formula	symmetry	case	method	bulk modulus [GPa]
Mn2YB6	Immm	-	r²SCAN	207
MgK2Br4	I4/mmm	-	r²SCAN+rVV10	22
GaAlNAs	Pmc2_1	-	GGA-PBEsol	114
Lu4(Te4O10)(SO4)4	P-1	-	r²SCAN	31
CdAg2SiTe3S	Cm	-	r²SCAN	46
Al3Ga3P4Sb2	P3m1	on the lattice of Ga3Al3P4As2	HSE	103
Sn2Ge3SSe4	R3m	-	PET-OMat-S (machine-learned potential)	33
AlGa3Zr4	Pmm2	-	r²SCAN	119
FeTi3Sn2P6O24	P1	-	r²SCAN+U	50
SnBeAsP	Cc	-	r²SCAN+rVV10	75
Ge3C	P3m1	-	PET-MAD-S 1.6 (machine-learned potential)	95
ThGeTe	I4/mmm	-	r²SCAN	78